Simulation summary

La$_{3}$RhSn$_{5}$ [P-62m]
functional: r2SCAN
free-carrier plasma energy without interband screening: 3.32 eV
minimum unscreened plasma energy over polarizations: 2.92 eV
ħω of the lowest plasmon: 12.88 eV
solar absorptivity of the opaque material: 44 %
fraction of daylight transmitted by a 10-nm-thick film: 24 %
width of the hyperbolic region: 0.00 eV

KZnBe3F9 [P-6c2]
functional: r2SCAN
absolute value of the nuclear quadrupole coupling constant of zinc: 0.091 MHz
frequency of the uppermost Zn NQR line: 0.027 MHz
V$_{zz}$ at the Be nucleus: 0.21 ×10²¹ V/m²
η$_{Q}$(Be): 0.73
absolute value of the nuclear quadrupole coupling constant of beryllium: 0.269 MHz
frequency of the uppermost Be NQR line: 0.146 MHz

CaLi$_{3}$N$_{3}$Re [R-3]
functional: r2SCAN shifted to the HSE06 gap
RI (long-wavelength limit): 2.68
high-frequency relative permittivity: 7.16
refractive index n (λ = 589 nm): 3.24
birefringence Δn at long wavelengths: 0.131
birefringence at a wavelength of 589 nm: 0.507
E$_{onset}$ (direct absorption, α = 1/μm): 1.95 eV

Al$_{3}$Ca$_{3}$CuGe$_{2}$ [P-62m]
functional: r2SCAN
reflectance at 450 nm: 54 %
reflectance at 550 nm: 58 %
reflectance at 633 nm: 59 %
reflectance at 650 nm: 59 %